Calculations on SnV3O9 in Cc, monoclinic (element: V) with PBEsol+U+V (U and V by linear response) yield an E_g (PBEsol+U+V) of 2.41 eV.